When Ni2HoB2C (space group I4/mmm) is calculated with DFT (PBEsol) (remark: another spin order may be lower), the total magnetic moment per formula unit is 3.64 μB.
We ran r2SCAN+U on UAg3Br2Cl6 (space group C2/m) and found that its total magnetic moment per formula unit is 1.00 μB.